Ti₂Mn₃Ga [P6₃/mmc, no. 194] was studied in r²SCAN, where its average Bader volume of Ti equals 12.0 Å³, its average Bader volume of Mn equals 15.4 Å³ and its average Bader volume of Ga equals 17.2 Å³. Within r²SCAN, LaY₄S₅ [Immm, no. 71] is found to have an average Bader volume of La of 21.6 Å³, an average Bader volume of Y of 15.6 Å³ and an average Bader volume of S of 27.2 Å³. Within r²SCAN, Gd₂Mo₃O₁₂ [C2/c, no. 15] is found to have an average Bader volume of Gd of 14.1 Å³, an average Bader volume of Mo of 9.7 Å³ and an average Bader volume of O of 14.5 Å³. Within r²SCAN, SrPt₈P₂ [C2/m, no. 12] is found to have an average Bader volume of Sr of 15.8 Å³, an average Bader volume of Pt of 17.7 Å³ and an average Bader volume of P of 11.7 Å³. Li₅Au₅Ge₂ [R3̄m, no. 166] was studied in r²SCAN, where its average Bader volume of Li equals 3.6 Å³, its average Bader volume of Au equals 29.0 Å³ and its average Bader volume of Ge equals 17.8 Å³. Sr₆Mg₂N [Fm3̄m, no. 225] was studied in r²SCAN, where its average Bader volume of Sr equals 27.4 Å³, its average Bader volume of Mg equals 70.7 Å³ and its average Bader volume of N equals 21.9 Å³. Within r2SCAN+rVV10, CsKCdCl₄ [P2₁/m, no. 11] is found to have an average Bader volume of Cs of 38.9 Å³, an average Bader volume of K of 21.6 Å³, an average Bader volume of Cd of 19.2 Å³ and an average Bader volume of Cl of 36.3 Å³. BaCaMgSbAs [Cmc2₁, no. 36] was studied in r2SCAN+rVV10, where its average Bader volume of Ba equals 30.1 Å³, its average Bader volume of Ca equals 14.9 Å³, its average Bader volume of Mg equals 7.4 Å³, its average Bader volume of Sb equals 56.2 Å³ and its average Bader volume of As equals 43.6 Å³. Within r2SCAN+rVV10, C₁₃H₁₂AgN₃S₂ [P1̄, no. 2] is found to have an average Bader volume of Ag of 21.3 Å³, an average Bader volume of C of 9.9 Å³, an average Bader volume of N of 16.8 Å³, an average Bader volume of H of 6.1 Å³ and an average Bader volume of S of 26.1 Å³. Within r²SCAN, ordered Hf₃In₀.₇₅Al₀.₂₅ [P4/mmm, no. 123] is found to have an average Bader volume of Hf of 19.9 Å³, an average Bader volume of In of 26.1 Å³ and an average Bader volume of Al of 21.6 Å³. TiCo2Au [P4/mmm] was studied in r²SCAN, where its average Bader volume of Ti equals 9.2 Å³, its average Bader volume of Co equals 12.3 Å³ and its average Bader volume of Au equals 18.9 Å³. Cu₂FeCrO₄ [P3̄m1, no. 164] was studied in r2SCAN+U, where its average Bader volume of Cu equals 14.5 Å³, its average Bader volume of Fe equals 7.5 Å³, its average Bader volume of Cr equals 7.8 Å³ and its average Bader volume of O equals 11.3 Å³.